1. Ti3Cu4Ga4 (space group No. 71): DFT-r2SCAN cell volume V 312.0 Å³, number of atoms in the cell 22
2. vanadium (space group No. 229): DFT-PBEsol cell volume V 25.88 Å³, number of atoms in the cell 2
3. yttrium scandium aluminum garnet (space group No. 230): DFT-HSE06 cell volume V (Z = 8) 1870 Å³
4. Ca7B2 (space group No. 12): DFT-r2SCAN cell volume V (144 atoms) 4674 Å³
5. TaW5Mo2 (space group I4/mmm): EAM (force field) cell volume V 257.2 Å³, number of formula units Z 2
6. CuAl (space group No. 221): DFT-PBEsol cell volume V (Z = 1) 25.82 Å³
7. ScPt2 (space group No. 139): DFT-r2SCAN cell volume V 101.6 Å³, number of formula units Z 2, volume per atom 16.94 Å³
8. Heusler TiCo2Al: DFT-PBEsol cell volume V 190.9 Å³, number of formula units Z 4
9. La2Sc2SnSi (space group No. 107): MACE-MPA-0 (machine-learned potential) cell volume V 326.9 Å³, number of formula units Z 2
10. CsAuCaTe2 (space group Cmme): DFT-r2SCAN cell volume V (Z = 4) 805.7 Å³
11. Ba5Hg3 (space group No. 193): DFT-r2SCAN cell volume V 685.1 Å³, number of formula units Z 2
12. copper tantalum selenide (space group No. 215): PET-OMat-S+D3(BJ) (machine-learned potential) cell volume V (Z = 1) 172.2 Å³, volume per atom 21.52 Å³